TaRuSi (tantalum ruthenium silicide) (Ima2) / r2SCAN / unscreened Drude ħω_p: 2.04 eV / lowest unscreened intraband plasma energy over electric-field directions: 1.32 eV / lowest plasmon energy: 23.24 eV / absorptance averaged over the solar spectrum in the opaque limit: 45 % / luminous transmittance T_lum for a 10 nm thin film: 16 % / hyperbolic spectral bandwidth Δ(ħω): 0.00 eV
Nd2InGe2 (neodymium indium germanide) (P4/mbm) / r2SCAN / unscreened Drude ħω_p: 3.41 eV / lowest unscreened intraband plasma energy over electric-field directions: 3.05 eV / lowest plasmon energy: 14.13 eV / absorptance averaged over the solar spectrum in the opaque limit: 45 % / luminous transmittance T_lum for a 10 nm thin film: 19 % / hyperbolic spectral bandwidth Δ(ħω): 0.00 eV
Sc4AgGaAl2 intermetallic (R-3m) / r2SCAN / unscreened Drude ħω_p: 3.21 eV / lowest plasmon energy: 13.54 eV / absorptance averaged over the solar spectrum in the opaque limit: 47 % / luminous transmittance T_lum for a 10 nm thin film: 24 % / hyperbolic spectral bandwidth Δ(ħω): 0.00 eV / average interband contribution to Im(ε) in the 800–2500 nm range: 20
TbCuSb2 (terbium copper antimonide) (P4/nmm) / r2SCAN / unscreened Drude ħω_p: 5.01 eV / lowest unscreened intraband plasma energy over electric-field directions: 2.18 eV / lowest plasmon energy: 15.29 eV / absorptance averaged over the solar spectrum in the opaque limit: 45 % / luminous transmittance T_lum for a 10 nm thin film: 26 % / hyperbolic spectral bandwidth Δ(ħω): 0.00 eV